Computed values

Within GGA-PBEsol, tetragonal Ti5InBi2 (#140) is found to have a C33 of 192.7 GPa, a C44 of 38.87 GPa, a Poisson's ratio (Voigt–Reuss–Hill average) of 0.295, a vL (polycrystal) of 4.679 km s⁻¹, a S-wave velocity of the polycrystalline material of 2.523 km s⁻¹ and a Debye temperature derived from elastic moduli of 314.4 K.
corundum-type Ti2O3 (R-3c) was studied in SCAN, where its C33 equals 320 GPa, its C44 equals 111 GPa and its C66 equals 96.1 GPa.
scheelite-type calcium molybdate (#88) was studied in AM05, where its C33 equals 117 GPa, its C44 equals 30.8 GPa and its C66 equals 38.0 GPa. In experiments on CaMoO4 (I41/a), the C33 is 126 GPa (single crystal, 293 K), the C44 is 36.9 GPa (single crystal, 293 K) and the C66 is 46.1 GPa (single crystal, 293 K).
Pd (Fm-3m) was studied in DFT-LDA, where its C33 equals 274 GPa, its C44 equals 78.3 GPa and its C66 equals 78.3 GPa. Experiment gives it a C44 of 71.2 GPa (0 K, adiabatic).
zinc-blende cadmium telluride (#216) was studied in r2SCAN+D4, where its C33 equals 52.6 GPa, its C44 equals 19.8 GPa and its C66 equals 19.8 GPa. Experimentally, it has a C44 of 19.6 GPa (zinc blende).
Within DFT-LDA, tetragonal Ba2RuZnN (#123) is found to have a C33 of 312.7 GPa, a C44 of 23.10 GPa, a Poisson's ratio (Voigt–Reuss–Hill average) of 0.294, a vL (polycrystal) of 4.254 km s⁻¹, a S-wave velocity of the polycrystalline material of 2.296 km s⁻¹ and a Debye temperature derived from elastic moduli of 266.2 K.
Within DFT-LDA, rhombohedral CaBi2ZrO6 (#146) is found to have a C33 of 117.3 GPa, a C44 of 41.68 GPa, a Poisson's ratio (Voigt–Reuss–Hill average) of 0.346, a vL (polycrystal) of 4.562 km s⁻¹, a S-wave velocity of the polycrystalline material of 2.212 km s⁻¹ and a Debye temperature derived from elastic moduli of 303.4 K.
tetragonal Ru4CoAl5 (#123) was studied in GGA-PBEsol, where its C33 equals 336.0 GPa, its C44 equals 132.2 GPa, its Poisson's ratio (Voigt–Reuss–Hill average) equals 0.275, its vL (polycrystal) equals 6.855 km s⁻¹, its S-wave velocity of the polycrystalline material equals 3.819 km s⁻¹ and its Debye temperature derived from elastic moduli equals 540.6 K.